DFT results

We ran r²SCAN on Au₃Ga₂Sn in Pmma and found that its volume-specific absorption cross-section σ_abs/V of a small sphere in H₂O (400–700 nm) is 13 μm²/μm³ and its volume-specific absorption cross-section σ_abs/V of a small sphere in H₂O (700–1350 nm) is 3.0 μm²/μm³.

When CoGaSe₈V₃ in R3m is calculated with r²SCAN and PBEsol+U, the largest ωLO among the polar modes is 338 cm⁻¹.

When the zinc-blende Sn₀.₅Ge₀.₅(110) surface is calculated with r²SCAN, the workfunction is 4.6 eV.

We ran WC on chalcopyrite AlCuS₂ and found that its enthalpy of formation is -0.9 eV/atom.

When C₃H₁₃CaO₁₁P in P2₁ is calculated with r²SCAN+rVV10, the calculated VBM–CBM gap is 5.4 eV.

We ran r²SCAN+U on a neutral oxygen vacancy defect in AlMoO₉P₂ in P4/ncc (O-rich chemical potential, lattice site 4c, frac. coords. [0.25, 0.25, 0.48]) and found that its formation energy is 2.6 eV.

When Mg2PbGe3Sn2Se8 in C2/m is calculated with PET-OMat-S (machine-learned potential), the B0 is 53 GPa.

We ran r²SCAN+rVV10 on FrAs4O6I in P6/mmm and found that its me* is 0.41 m_0.